DFT results

When LaFeO3 (Pm-3m) is calculated with PBEsol, the unit cell volume (Z = 1) is 55.19 Å³. When SiPb (I4̄m2) is calculated with PBEsol, the unit-cell volume (4 atoms) is 93.70 Å³ and the volume per atom is 23.43 Å³. We ran SevenNet-0 (machine-learned potential) on RuCoNiSi₆ (I4mm) and found that its unit-cell volume (Z = 2) is 249.1 Å³. When NbP₄ (C2/c) is calculated with PBEsol, the cell volume is 340.4 Å³ and the number of atoms in the cell is 20. When Li₂ZnSi (F4̄3m) is calculated with r2SCAN, the conventional cell volume (Z = 4) is 216.8 Å³ and the volume per atom is 13.55 Å³. We ran r2SCAN on mazorite (Ba₃(PO₄)₂) and found that its cell volume V (hexagonal axes, 39 atoms) is 574.9 Å³. When Sc₂MgGa (P4/mmm) is calculated with r2SCAN, the unit cell volume (Z = 1) is 82.72 Å³. When Cs₂InF₅ (P4/mmm) is calculated with vdW-DF2, the unit-cell volume is 198.7 Å³, the number of formula units Z is 1 and the volume per atom is 24.84 Å³.